Computed values

AuMnC2O6 (R-3) by WC (remark: another spin order may be lower) -> total magnetic moment 4.0 μB per formula unit
Ca2TeSe (Pmmn) by r²SCAN+rVV10 -> total magnetic moment 0.00 μB per formula unit
Pd8RhSe15 (P1) by r²SCAN+rVV10 -> magnetic moment 0.00 μB/formula unit
BaFe2HfO6 (R32) by LDA (remark: another spin order may be lower) -> total magnetic moment 7.40 μB per formula unit